Computed values

ZnIn2SnSb4 (space group Pc)
functional: r2SCAN+rVV10
net moment: 0.00 μB/formula unit

Ca3AlAs3 (space group P63/m)
functional: r²SCAN
net moment: 0.00 μB/formula unit

Ti4MnRu3 (space group P4/mmm)
functional: r²SCAN
remark: the magnetic order is undecided
net moment: 1.07 μB/formula unit

NiScO3 (space group C2/m)
functional: r2SCAN+U
net moment: 0.00 μB/formula unit

SrCuTeO6 (space group P-31m)
functional: PBEsol+D3(BJ)
remark: another spin order may be lower
net moment: 0.52 μB/formula unit

BaSrCo4O6 (space group C2/m)
functional: GGA-PBEsol
remark: doubtful: it relaxed to a cell whose proportions differ from the given one's by over 8%; another spin order may be lower
net moment: 5.08 μB/formula unit

MnRe2O8 (space group C2/m)
functional: r2SCAN+rVV10
net moment: 0.00 μB/formula unit

MnRhCl6 (space group C2)
functional: PBEsol+SOC
remark: another spin order may be lower
net moment: 4.0 μB/formula unit

Sr3VMoO7 (space group I4mm)
functional: GGA-PBE
remark: another spin order may be lower
net moment: 0.64 μB/formula unit

Co3TiTa2Te6 (space group P31m)
functional: r2SCAN+rVV10
net moment: 0.00 μB/formula unit

BaSn(PO4)2 (space group C2/m)
functional: r2SCAN+rVV10
net moment: 0.00 μB/formula unit

KB3C3N2 (space group P-6m2)
functional: r²SCAN
net moment: 0.00 μB/formula unit

CoFe2Ni9 (space group P4/mmm)
functional: r²SCAN
net moment: 14.48 μB/formula unit

Mg2MnI6 (space group P-31m)
functional: r2SCAN+SOC
remark: other calculations of this phase find no net moment
net moment: 5.00 μB/formula unit

TlCrO3 (space group R3c)
functional: r²SCAN
net moment: 0.00 μB/formula unit

LuMn2B2 (space group I4/mmm)
functional: GGA-PBE
net moment: 0.00 μB/formula unit

Rh3Ni5 (space group I-4m2)
functional: r²SCAN
net moment: 7.55 μB/formula unit

Li2Ca2La2Te5 (space group Imm2)
functional: GGA-PBE
net moment: 0.00 μB/formula unit

Rh3Co7 (space group Amm2)
functional: r²SCAN
remark: another spin order may be lower
net moment: 15.38 μB/formula unit

NiWO4 (space group P2/c)
functional: B1WC
remark: not the ground state
net moment: 2.00 μB/formula unit

RbNaEuNbO5 (space group P4/nmm)
functional: r²SCAN
net moment: 0.00 μB/formula unit

GeTe (space group Pnma)
functional: r2SCAN+rVV10
net moment: 0.00 μB/formula unit

MgIn7Si4F24 (space group P-43m)
functional: PBE0
net moment: 0.00 μB/formula unit

NaHfI5 (space group P-1)
functional: r²SCAN
net moment: 0.00 μB/formula unit